Computed values

Calculations on Ba2AgBi (space group Fm-3m) (element: Ag) with r2SCAN+rVV10, harmonic yield a minimum optical phonon frequency at q = 0 (r2SCAN, imaginary given as negative) of 53 cm⁻¹, a maximum Γ-point phonon frequency ω_max (r²SCAN, no non-analytic term correction) of 85 cm⁻¹, a lowest cell-doubling phonon frequency (r2SCAN, negative if imaginary) of 31 cm⁻¹, a frequency of the leading phonon instability in r²SCAN (negative, 0 if no mode is unstable) of 0 cm⁻¹, a highest r2SCAN phonon frequency of 105 cm⁻¹ and an average phonon frequency ⟨ω⟩ calculated with r2SCAN of 63 cm⁻¹.
With r2SCAN, harmonic, we obtain for rock-salt SnAs (space group Fm-3m) a minimum optical phonon frequency at q = 0 (r2SCAN, imaginary given as negative) of 82 cm⁻¹, a maximum Γ-point phonon frequency ω_max (r²SCAN, no non-analytic term correction) of 82 cm⁻¹, a lowest cell-doubling phonon frequency (r2SCAN, negative if imaginary) of 50 cm⁻¹, a frequency of the leading phonon instability in r²SCAN (negative, 0 if no mode is unstable) of 0 cm⁻¹, a highest r2SCAN phonon frequency of 159 cm⁻¹ and an average phonon frequency ⟨ω⟩ calculated with r2SCAN of 109 cm⁻¹.